Computed values

Calculations on Al<sub>2</sub>Ti (I4<sub>1</sub>/amd) with DFT-r2SCAN yield an E<sub>f</sub> of -0.47 eV per atom.
With DFT-PBEsol, we obtain for CuLuO<sub>2</sub> (R-3m) an E<sub>f</sub> of -2.40 eV per atom.
Calculations on FeTh8Ru7Te8 (F-43m) with r2SCAN+rVV10 yield an E<sub>f</sub> of -0.77 eV per atom.
Calculations on a randomly mixed alloy of MgTe<sub>0.938</sub>O<sub>0.062</sub> (P6<sub>3</sub>mc) with r2SCAN+rVV10 yield an E<sub>f</sub> of -1.09 eV per atom.
With DFT (LDA), we obtain for NiBaBr<sub>6</sub> (R-3m) an E<sub>f</sub> of -1.41 eV per atom.
Calculations on Pt<sub>7</sub>Co<sub>2</sub> (Fmmm) with MACE-MPA-0 (machine-learned potential) yield an E<sub>f</sub> of -0.07 eV per atom.
With DFT-PBEsol, we obtain for Al<sub>2</sub>CaSb<sub>2</sub> (R-3m) an E<sub>f</sub> of -0.39 eV per atom.
Calculations on BiSb<sub>3</sub>SeTe<sub>5</sub> (R3m) with optB88-vdW (remark: doubtful: it includes the strain energy of another functional's geometry) yield an E<sub>f</sub> of -0.18 eV per atom.